r²SCAN gives ZrCuGaGe in P4/nmm a shear modulus of 70.0 GPa, a Young's modulus of 175 GPa, a Poisson ratio of 0.25, a density of 7.46 g/cm³, a hydrostatic bulk modulus of 116 GPa and a universal anisotropy index of 0.35.
r2SCAN+rVV10 gives Ge(100)/Sr<sub>3</sub>V<sub>2</sub>O<sub>8</sub>(0001) a work of separation of 0.611 J/m², a shortest distance across of 1.94 Å and an interface dipole of 3.06 eV.
r2SCAN+rVV10 gives the strontium gold antimonide Sr<sub>2</sub>Au<sub>2</sub>Sb in #71 a reflectance (450 nm) of 52 %, a reflectance (550 nm) of 51 %, a reflectance (633 nm) of 46 % and a reflectance (650 nm) of 46 %.
r2SCAN+rVV10 predicts that the mercury neptunium oxide Hg<sub>2</sub>NpO<sub>4</sub> in #2 (T/K = 300) has a median speed (heat carriers along the best direction) of 1.9 km/s and a median lifetime (heat carriers along the best direction) of 3.3 ps.
MACE-MPA-0 (machine-learned potential) predicts that Ti<sub>3</sub>Co<sub>2</sub>Ga intermetallic in #123 has a lowest optical phonon at the zone centre (negative if imaginary) of 67.72 cm⁻¹.
r²SCAN predicts that Eu2TmTaO6 in C2/m has a sizes of spin moments without the 4f moments of Tm (with spin-orbit coupling, Eu) of 6.66 μB and a net spin moment without the 4f moments of Tm (with spin-orbit coupling) of 13.96 μB per formula unit.
HSE predicts that the H interstitial (H<sub>i</sub>) in RbSb<sub>2</sub>Po<sub>4</sub> in #2 (remark: further charges may be stable) has a transition level above valence band (+1/-1) of 0.47 eV and a transition level below conduction band (+1/-1) of 0.04 eV.
r²SCAN gives SrPtZn4 in P-6m2 a shear modulus of 28 GPa and a Young's modulus of 75 GPa.